Simulation summary

## Ag3SnGe4P6 (Fmm2)
DFT (r2SCAN) results
conventional cell volume: 2283 Å³
number of formula units Z: 8

## K2SrSb2O7 (I4/mmm)
MS2 results
conventional cell volume: 343.7 Å³
number of atoms in the cell: 24

## NaHTe (P21/m)
DFT (LDA) results
unit cell volume (6 atoms): 130.2 Å³
volume per atom: 21.70 Å³

## SnPtS4 (P-4m2)
DFT-PBEsol results
volume of the conventional unit cell: 519.3 Å³
number of formula units Z: 4

## TaMoAs2 (Imm2)
DFT (r2SCAN) results
conventional cell volume (8 atoms): 134.0 Å³

## LaScAsTe (R3m)
PET-OMat-S (machine-learned potential) results
cell volume (hexagonal axes): 327.3 Å³
number of formula units Z: 3

## KNaPb2O3 (C2)
DFT (r2SCAN) results
conventional cell volume (28 atoms): 544.3 Å³

## Sn2GeSi7C2 (Cm)
DFT (r2SCAN) results
unit cell volume: 442.1 Å³
number of formula units Z: 2
volume per atom: 18.42 Å³

## In7Ga24ZrN32 (P-43m)
r2SCANh results
unit cell volume: 789.1 Å³
number of atoms in the cell: 64

## Na2YBiTeSe3 (Pm)
r2SCAN+D3(BJ)-ATM results
cell volume V (8 atoms): 218.4 Å³
volume per atom: 27.30 Å³

## WTi3O8 (C222)
DFT-PBEsol results
volume of the conventional unit cell (24 atoms): 280.2 Å³

## K2NbSbO6 (Fm-3m)
DFT-PBE results
unit cell volume (Z = 4): 519.6 Å³

## Au7Ag (Fm-3m)
EAM (force field) results
unit cell volume (32 atoms): 540.3 Å³

## CuMgSe2 (R3m)
DFT-PBEsol results
volume of the conventional unit cell (hexagonal axes): 273.9 Å³
number of formula units Z: 3

## C16H16ClMnN2O3 (P21)
r2SCAN+rVV10 results
unit cell volume (78 atoms): 751.9 Å³

## BeC4O (P3m1)
DFT-PBE results
volume of the conventional unit cell: 37.26 Å³
number of formula units Z: 1
volume per atom: 6.210 Å³

## InGa4BN6 (P3m1)
DFT-PBEsol results
unit cell volume: 133.4 Å³
number of atoms in the cell: 12

## Ni2InAlO5 (C2/m)
r2SCAN+U results
cell volume: 1505 Å³
number of formula units Z: 16

## Pt2TaSi (Pmc21)
DFT-PBE results
unit-cell volume: 127.6 Å³
number of formula units Z: 2
volume per atom: 15.95 Å³

## SrLaAgCu (F-43m)
PET-OMat-S (machine-learned potential) results
unit cell volume (Z = 4): 432.1 Å³

## Zn2GeO4 (I-42m)
OFR2 results
cell volume V (Z = 2): 182.5 Å³

## zincblende TiC (F-43m)
rev-vdW-DF2 results
volume of the unit cell (Z = 4): 104.9 Å³

## GeSnO3 (Amm2)
SevenNet-l3i5 (machine-learned potential) results
volume of the unit cell (Z = 2): 140.6 Å³

## Mg3ZnO4 (Cmmm)
hybrid DFT (HSE06) results
volume of the unit cell: 150.4 Å³
number of formula units Z: 2

## Nb3SeI7 (P3m1)
r2SCAN+rVV10 results
unit-cell volume (Z = 1): 342.9 Å³

## Pt3Bi2S2 (C2/m)
DFT (r2SCAN) results
cell volume (28 atoms): 621.3 Å³

## Ti3AlN4 (Pm-3m)
DFT-PBEsol results
unit cell volume (8 atoms): 73.10 Å³
volume per atom: 9.137 Å³

## Hf2WCr3 (R-3m)
DFT (r2SCAN) results
unit cell volume (hexagonal axes): 283.0 Å³
number of formula units Z: 3

## Y2Ni3In5 (Cmc21)
DFT (r2SCAN) results
unit-cell volume (Z = 4): 789.6 Å³

## KAgF4 (C2/m)
DFT (r2SCAN) results
unit cell volume: 202.8 Å³
number of formula units Z: 2

## RbAsF4 (C2)
SevenNet-l3i5 (machine-learned potential) results
unit cell volume (Z = 2): 243.8 Å³

## Ni2ScO4 (I41/a)
DFT (r2SCAN) results
unit cell volume (28 atoms): 266.3 Å³
volume per atom: 9.510 Å³